Simulation summary

AlBP2 (P-4m2) by GGA-PBE => unit-cell volume 64.06 Å³, number of atoms in the cell 4, volume per atom 16.01 Å³
Li-Y-Au-Al compound LiYAuAl (F-43m, cubic) by DFT-LDA => unit-cell volume 281.2 Å³, number of atoms in the cell 16